Computed values

With r²SCAN, we obtain for Nb2NiBi (P21/m, monoclinic) (+1% biaxial strain in the (010) plane) a density of states within about 0.2 eV of the Fermi energy of 0.810 states/eV per atom, a strain energy E_s of 1.337 meV/atom and a mean in-plane stress (negative in compression) of 1.010 GPa.
Calculations on TaPt6Sn (P4/mmm) with HSE12s+SOC yield a density of states within about 0.2 eV of the Fermi energy of 0.396 states/eV per atom.
Calculations on LaZnSi (I41md, tetragonal) with HSE03 yield a density of states within about 0.2 eV of the Fermi energy of 0.582 states/eV per atom.
With HSE06, we obtain for Cu8Al (I4/mmm, tetragonal) a density of states within about 0.2 eV of the Fermi energy of 0.246 states/eV per atom.
Calculations on the (110) surface of Fe3Al2B2 (Cmmm) (8.5 Å film) with optB88-vdW yield a density of states within about 0.2 eV of the Fermi energy of 0.669 states/eV per atom, a spin polarization P close to the Fermi level of -14.87 % and a largest atomic spin magnetic moment of 2.078 μB.
With PBEsol, we obtain for CoNiCuAl2 (P3m1, trigonal) a density of states within about 0.2 eV of the Fermi energy of 0.571 states/eV per atom.
Calculations on NiBi2 (C2/m, monoclinic) (+2.4% uniaxial strain along [001], other dimensions held) with r²SCAN yield a density of states within about 0.2 eV of the Fermi energy of 0.473 states/eV per atom, a strain energy E_s of 2.754 meV/atom and an axial stress under uniaxial loading (tensile positive) of 1.492 GPa.
Calculations on Ru2AgCu3 (Amm2, orthorhombic) (at 6 GPa) with PBEsol yield a density of states within about 0.2 eV of the Fermi energy of 1.173 states/eV per atom.
Calculations on Sb2AlP2As (P-3m1, trigonal) with HSE06 yield a density of states within about 0.2 eV of the Fermi energy of 0.324 states/eV per atom, a Hill shear modulus of 42.12 GPa, a Hill-averaged Young's modulus of 109.1 GPa, an elastic stiffness constant C11 of 132.5 GPa, an elastic stiffness constant C12 of 64.61 GPa and an elastic stiffness constant C13 of 67.38 GPa.
With r2SCAN+SOC, we obtain for Mg6AlSn (Amm2, orthorhombic) a density of states within about 0.2 eV of the Fermi energy of 0.320 states/eV per atom.
With r²SCAN, we obtain for the (010) surface of WMo2Ge4Si2 (Fmm2) (12.1 Å film) a density of states within about 0.2 eV of the Fermi energy of 0.438 states/eV per atom.
With PBEsol, we obtain for V5Pd (C2/m, monoclinic) (-2.25% biaxial strain in the (001) plane, other dimensions held) a density of states within about 0.2 eV of the Fermi energy of 0.855 states/eV per atom, a strain energy E_s of 20.48 meV/atom and a mean in-plane stress (negative in compression) of -11.67 GPa.
Calculations on the (111) surface of Sc6Ga2N (Fm-3m) (15.0 Å film) with SOGGA yield a density of states within about 0.2 eV of the Fermi energy of 1.012 states/eV per atom.
Calculations on CaSb2RuO6 (R3, rhombohedral) (-4.5% uniaxial strain along [0001]) with r²SCAN yield a density of states within about 0.2 eV of the Fermi energy of 0.226 states/eV per atom, a spin polarization P close to the Fermi level of -99.87 % and a largest atomic spin magnetic moment of 1.406 μB.
With MS-B86bl, we obtain for the (100) surface of WPt3 (Pmmn) (9.1 Å film) a density of states within about 0.2 eV of the Fermi energy of 0.762 states/eV per atom.
With PBEsol, we obtain for Fe2Co2Ni (R3m, rhombohedral) a density of states within about 0.2 eV of the Fermi energy of 1.183 states/eV per atom, a spin polarization P close to the Fermi level of -42.33 %, a Hill shear modulus of 70.95 GPa, a Hill-averaged Young's modulus of 190.1 GPa, an elastic stiffness constant C11 of 312.8 GPa and an elastic stiffness constant C12 of 144.4 GPa.
Calculations on Sr2MoAgO6 (C2/m, monoclinic) with r2SCAN-L yield a density of states within about 0.2 eV of the Fermi energy of 0.391 states/eV per atom.
Calculations on Zr4CdGa (I422, tetragonal) (+2% uniaxial strain along [110], other dimensions held) with LDA yield a density of states within about 0.2 eV of the Fermi energy of 1.146 states/eV per atom.
With r2SCAN+D3(BJ), we obtain for a (100)-oriented surface of KAgF5 (C2/m, monoclinic) (12.7 Å film) a density of states within about 0.2 eV of the Fermi energy of 0.068 states/eV per atom.
With AM05, we obtain for B2 ZnMn (on the lattice of TaMn) a density of states within about 0.2 eV of the Fermi energy of 0.716 states/eV per atom, an avg. Fermi velocity v_F of 3.145 10⁵ m/s, a spin polarization P close to the Fermi level of -16.41 % and a largest atomic spin magnetic moment of 3.067 μB. In experiments on unstrained Mn0.50Zn0.50 (alloy, β1, CsCl type, Pm-3m), the ordered moment is 3.4 μB (for Mn, canted, total Mn moment, neutron diffraction).
Calculations on TaTi2S2Se4 (P3m1) with v2-sregTM yield a density of states within about 0.2 eV of the Fermi energy of 0.370 states/eV per atom.
Calculations on ZrNb2Ti3Ge2Si (Amm2, orthorhombic) (+2.4% biaxial strain in the (010) plane) with PBEsol yield a density of states within about 0.2 eV of the Fermi energy of 0.350 states/eV per atom, a strain energy E_s of 16.58 meV/atom and a mean in-plane stress (negative in compression) of 6.545 GPa.
With rev-vdW-DF2, we obtain for PdNiCuSn (I-4m2, tetragonal) a density of states within about 0.2 eV of the Fermi energy of 0.462 states/eV per atom and an avg. Fermi velocity v_F of 6.169 10⁵ m/s.
Calculations on a (11-20)-oriented surface of Zr3NbC2N2 (R-3m, rhombohedral) (6.4 Å film) with BEEF-vdW yield a density of states within about 0.2 eV of the Fermi energy of 0.486 states/eV per atom.